Calculated properties

Q: What does r2SCAN+rVV10 give for amorphous Si$_{0.16}$C$_{0.48}$N$_{0.22}$H$_{0.14}$ (ρ = 2.307 g/cm³) (remark: a learned potential made the glass)?
A: The Young's modulus (Y) is 163.397 GPa, the average coordination number is 3.157, the mean bond length ⟨d⟩ is 1.585 angstrom, the energy of formation is -0.103 eV/atom and the pressure (−Tr(σ)/3) is 1.989 GPa.

Task: estimate the r2SCAN+rVV10 result for amorphous Si$_{0.78}$C$_{0.06}$N$_{0.16}$ (ρ = 2.216 g/cm³) (remark: a learned potential made the glass).
Answer: Young's modulus (Y) 112.586 GPa, mean bond length ⟨d⟩ 2.184 angstrom, energy of formation 0.025 eV/atom and pressure (−Tr(σ)/3) -4.975 GPa

Q: What does r2SCAN+rVV10 give for amorphous Si$_{0.46}$N$_{0.26}$H$_{0.28}$ (ρ = 2.117 g/cm³) (remark: a learned potential made the glass)?
A: The Young's modulus (Y) is 87.946 GPa, the mean bond length ⟨d⟩ is 1.965 angstrom, the energy of formation is -0.398 eV/atom and the pressure (−Tr(σ)/3) is 0.020 GPa.

Q: What does r2SCAN+rVV10 give for amorphous B$_{0.55}$C$_{0.06}$N$_{0.16}$H$_{0.23}$ (ρ = 2.103 g/cm³) (remark: a learned potential made the glass)?
A: The Young's modulus (Y) is 229.508 GPa, the average coordination number is 4.610, the mean bond length ⟨d⟩ is 1.671 angstrom, the energy of formation is -0.237 eV/atom and the pressure (−Tr(σ)/3) is 3.357 GPa.

Task: estimate the r2SCAN+rVV10 result for amorphous Si$_{0.45}$N$_{0.3}$H$_{0.25}$ (ρ = 2.407 g/cm³) (remark: a learned potential made the glass).
Answer: Young's modulus (Y) 127 GPa, mean bond length ⟨d⟩ 1.905 angstrom, energy of formation -0.477 eV/atom and pressure (−Tr(σ)/3) 1.9 GPa

Q: What does r2SCAN+rVV10 give for amorphous C$_{0.84}$H$_{0.16}$ (ρ = 2.822 g/cm³) (remark: a learned potential made the glass)?
A: The Young's modulus (Y) is 540.068 GPa, the average coordination number is 3.605, the mean bond length ⟨d⟩ is 1.506 angstrom, the energy of formation is 0.461 eV/atom and the pressure (−Tr(σ)/3) is 15.074 GPa.